DFT results

Formula, Space group, Case, experiment, Theory, Result
high-pressure clinoenstatite (magnesium metasilicate) (MgSiO3), -, -, MgSiO3 (phase not stated): heat capacity = 19.45 cal/(mol K) (298.15 K), r2SCAN meta-GGA, isochoric heat capacity (50 K) 4.0 J/(mol K); isochoric heat capacity (100 K) 22.0 J/(mol K); isochoric heat capacity (200 K) 57.5 J/(mol K); isochoric heat capacity (298 K) 80.0 J/(mol K); isochoric heat capacity (600 K) 108.5 J/(mol K); isochoric heat capacity (1000 K) 118.0 J/(mol K)
Sr5Al5Ge, P-6m2, -, -, r2SCAN meta-GGA, energy above hull 28 meV/atom; cohesive energy 3.16 eV/atom; states at Fermi level 0.37 per eV per atom; unenhanced Sommerfeld coefficient 9.7 mJ/(mol K²); density 3.48 g/cm³
tetragonal Tl2Ni2O5, "P4/mmm, tetragonal", -, -, r²SCAN+U, energy above hull 255 meV/atom; states at Fermi level 0.29 per eV per atom; unenhanced Sommerfeld coefficient 6.03 mJ/(mol K²); density 9.24 g/cm³; formation energy with spin-orbit coupling -0.748 eV/atom
MgCoIrSn, F-43m, +3% biaxial strain in the (110) plane, -, PBEsol+DMFT, electronic heat capacity coefficient γ 12.796 mJ/(mol K²)
orthorhombic Mg5BiSb2, "Immm, orthorhombic", -, -, r²SCAN+rVV10, energy above hull 104 meV/atom; cohesive energy 2.45 eV/atom; states at Fermi level 0.21 per eV per atom; unenhanced Sommerfeld coefficient 4.08 mJ/(mol K²); density 4.74 g/cm³; formation energy with spin-orbit coupling -0.298 eV/atom
monoclinic Ti2NbC, "C2/m, monoclinic", -, -, r2SCAN meta-GGA, vibrational entropy (50 K) 6.4 J/(mol K); vibrational entropy (100 K) 23.6 J/(mol K); vibrational entropy (200 K) 59.6 J/(mol K); vibrational entropy (298 K) 89.2 J/(mol K); vibrational entropy (600 K) 150.8 J/(mol K); vibrational entropy (1000 K) 199.6 J/(mol K)
hexagonal CeAuSn, "P63/mmc, hexagonal", -, -, r2SCAN meta-GGA, energy above hull 35 meV/atom; cohesive energy 4.41 eV/atom; states at Fermi level 0.24 per eV per atom; unenhanced Sommerfeld coefficient 1.74 mJ/(mol K²); density 9.71 g/cm³; formation energy with spin-orbit coupling -0.866 eV/atom
MoAl12, Im-3, -, density = 3.28 g/cm³ (pycnometric), r2SCAN meta-GGA, energy above hull 15 meV/atom; cohesive energy 3.86 eV/atom; states at Fermi level 0.27 per eV per atom; unenhanced Sommerfeld coefficient 8.2 mJ/(mol K²); density 3.26 g/cm³